Simulation summary

According to PBEsol+D3(BJ), a 2D sheet of GaAlSeS (two layers, parallel, Se over S) (remark: doubtful) has an ionization energy of 5.0 eV.
At the MS-B86bl level, a (100) slab of SrS3 (Aea2, No. 41) (6.7 Å film) shows a surface ionization energy of 4.7 eV.